First-principles data

NaLa8H8S6 (R-3m) / DFT-r2SCAN / net moment: 0.00 μB/atom
CrVO4 (Cmm2) / r²SCAN+U / net moment: 0.00 μB/atom
PdTl (P6/mmm) / DFT-PBEsol / net moment: 0.00 μB/atom
Rb2MnCl6 (Fm-3m) / r²SCAN+rVV10 / net moment: 0.00 μB/atom